DFT results

According to PET-OMAD-S (machine-learned potential), In7P6Sb [Cm] has an energy of formation of -0.2 eV per atom.
According to r2SCAN+rVV10, orthorhombic Ge$_2$Te$_2$Se [Cmc2$_1$, orthorhombic] has a volume of 26 Å³ per atom.
At the r2SCAN+rVV10 level, trigonal Tl$_3$AgAu$_2$Cl$_9$ [P$\bar{3}$m1, trigonal] shows a nearest neighbours (Au–Cl) of 2.50 Å, a nearest neighbours (Ag–Cl) of 2.55 Å and a nearest neighbours (Tl–Cl) of 3.46 Å.
According to r2SCAN shifted to the HSE06 gap+SOC, rhombohedral Cs$_2$TlAl$_3$F$_{12}$ [R$\bar{3}$m, rhombohedral] has a refractive index at long wavelengths of 1.52, an electronic permittivity of 2.32, a refractive index at 589 nm of 1.54, a birefringence at long wavelengths of 0.002, a birefringence at 589 nm of 0.003 and a Abbe number of 57.
At the r2SCAN+rVV10 shifted to the HSE06 gap level, C16H21ClNRu [P-1, #2] shows a calculated onset above band gap of 0.03 eV, an onset of direct absorption at 10 per μm of 2.74 eV and an efficiency of an ideal solar cell 0.5 μm thick by direct absorption of 7.0 %.
At the r²SCAN level, tetragonal Y$_2$Ir$_4$CuGe$_3$ [P$\bar{4}$m2, tetragonal] shows an interband ε2 (0.5 eV) of 42, an interband ε2 (0.75 eV) of 40, an interband ε2 (1 eV) of 31, an interband ε2 (1.25 eV) of 20, an interband ε2 (1.5 eV) of 26 and an interband ε2 (2 eV) of 22.
At the BLYP level, cubic MgZrRu$_4$ [F$\bar{4}$3m, cubic] shows a density of states within about 0.2 eV of the Fermi level of 1.291 states/eV per atom.
At the r²SCAN level, KTl3Be2F8 [P-3m1] shows a field gradient Vzz (K) of -2.50 ×10²¹ V/m², a field gradient's asymmetry (K) of 0.00, a quadrupole coupling size (K) of 3.65 MHz, a highest NQR line (K) of 1.82 MHz, a field gradient Vzz (Be) of -0.054 ×10²¹ V/m² and a field gradient's asymmetry (Be) of 0.00.
At the r²SCAN level, rhombohedral Sc$_2$PbTiO$_6$ [R3, rhombohedral] ((0001)-plane biaxial strain: +3.6%, cell clamped out of plane) shows a mean distance to the nearest neighbour of 2.076 Å, a shortest distance from Ti to its first shell of neighbours of 1.963 Å and a longest distance from Ti to its first shell of neighbours of 2.095 Å.
According to r2SCAN+U, a neutral missing O atom (v$_{O}$) in orthorhombic MnFeSiO$_4$ [Pnma, orthorhombic] (μ_O at the O-rich limit) has a defect formation energy of 5.8 eV.
At the r²SCAN level, hexagonal Y$_3$Mg$_3$AgGa$_2$ [P$\bar{6}$2m, hexagonal] shows a unscreened plasma energy of free electrons of 3.10 eV, a least unscreened plasma energy over polarisations of 1.99 eV, a lowest plasmon of 12.40 eV, a plasmonic quality −ε1/ε2 at 633 nm of 0.11, a sunlight absorbed by an opaque piece of 41 % and a daylight through a 10 nm film of 21 %.
At the r²SCAN level, monoclinic Rb$_3$CoRh$_2$Se$_6$ [C2/m, monoclinic] shows an energy of formation of -0.8 eV per atom.